[PBEsol] Cu₂CdIn₂Se₅ (Cm), (010) slab, film thickness 6.2 Å: E_surf = 0.48 J m⁻²
[r2SCAN+rVV10 and r2SCAN] YbI₂ (P3̄m1): αe = 1.45, electron polaron binding energy = 22 meV, polaron mass for electrons = 0.75 m₀, average LO phonon energy = 15 meV
[r2SCAN+rVV10] BaPdScTe3 (P21/m): minimum palladium–tellurium bond distance d_min = 2.65 Å, minimum scandium–tellurium bond distance d_min = 2.89 Å, minimum barium–tellurium bond distance d_min = 3.45 Å
[HSE06+BSE] Cd₃WN₄ (I4̄2m): EB of the lowest-lying direct exciton = 0.281 eV, lowest optically allowed excitonic transition energy = 2.524 eV
[DD-r2SCANH with spin-orbit coupling] α-Zn₂V₂O₇: DD-r²SCANH direct–fundamental gap difference Eg,dir − Eg = 0.11 eV
[r2SCAN+rVV10 shifted to the HSE06 gap] SbTeCl (P6₃mc): real part of the refractive index at 589 nm with the electric field perpendicular to c = 4.11, refractive index along the c axis at 589 nm = 3.43
[r2SCAN] PdCu6Zn2 (Immm): small-sphere absorption in water over the 400–700 nm range = 23 μm²/μm³, small-sphere absorption in water over the 700–1350 nm range = 2.4 μm²/μm³
[r2SCAN] Y₄Rh₃Pt₉ (Pm3̄m): volumetric mass density = 14.81 g cm⁻³, formation energy with respect to competing phases = 34 meV atom⁻¹, E_coh = 6.16 eV atom⁻¹, N(EF) = 0.71 per eV per atom
[r2SCAN] La₅Mg (P6̄2m): ΔHf = -0.01 eV atom⁻¹
[r2SCAN] titanite-type CaGe₂O₅ (C2/c), at p = 8 GPa: hole conductivity effective mass (directional harmonic mean) = 2.617 m₀, median optical transition energy = 11.09 eV
[r2SCAN] Sr₃Mg₄Ge₄ (Immm): real permittivity ε′ at 633 nm = 23, imaginary permittivity ε″ at 633 nm = 18
[r2SCAN] TiVWCr (F-43m): shear modulus = 72.1 GPa, modulus of elasticity in tension = 191 GPa, Poisson ratio (ν) = 0.33, volumetric mass density = 9.70 g cm⁻³, bulk modulus B = 185 GPa, A^U = 0.35